Q: What does r2SCAN+U give for a (001) slab of SrV₃O₈ (C2/m, No. 12) (terminated by a half-occupied layer of Sr, with O beneath)?
A: The tensile surface stress averaged over directions is -0.1 N/m.

Q: What does r2SCAN meta-GGA give for YBi₃V₄O₁₆ (C222, No. 21)?
A: The shear modulus is 41.2 GPa, the Young's modulus is 112 GPa, the Poisson ratio is 0.35, the density is 5.78 g/cm³, the hydrostatic bulk modulus is 124 GPa and the universal anisotropy index is 3.5.

Q: What does HSEsol give for Fe4Pd6ZnAg (I4/mmm)?
A: The calculated band gap is 0.00 eV.

Task: estimate the r2SCAN+SOC result for LaCrGa₅ (P4/mmm, No. 123).
Answer: magnetic anisotropy constant 0.39 MJ/m³ and magnetic anisotropy energy 0.34 meV per magnetic atom

Task: estimate the r2SCAN+rVV10 result for TaMoTe₄ (Pmn2₁, No. 31).
Answer: volume 26.1 Å³ per atom

Q: What does r2SCAN meta-GGA give for Nb2W3B2 (C2/m)?
A: The resistivity times mean free path along worst axis is 20.1 ×10⁻¹⁶ Ω m².

Q: What does r2SCAN meta-GGA give for W₂Ru₇Ni (P3m1, No. 156)?
A: The calculated band gap is 0.00 eV.

Task: estimate the vdW-DF-C09 result for Li₄CuCl₅ (R3m, No. 160).
Answer: hole mass (harmonic mean over directions) 1.783 m_e

Task: estimate the HSE06 hybrid DFT result for a sodium interstitial (Naᵢ) in α-quartz silica (P3₂21, No. 154) (remark: the host may rearrange around Na_i(-1)).
Answer: metastable transition level above valence band (0/-1) 6.17 eV and metastable transition level below conduction band (0/-1) 1.62 eV

Task: estimate the r2SCAN+rVV10 result for RbAl₇O₂N₆ (Cmc2₁, No. 36).
Answer: density 3.56 g/cm³, energy above competing phases 61 meV/atom and cohesive energy 5.75 eV/atom

Task: estimate the r2SCAN meta-GGA result for Magnéli phase V₅O₉.
Answer: density 4.74 g/cm³, energy above competing phases -1 meV/atom, cohesive energy 6.16 eV/atom and states at Fermi level 0.27 per eV per atom

Q: What does r2SCAN+rVV10 give for C12H4B2Br2Cl4 (C2/c)?
A: The bulk modulus is 12 GPa.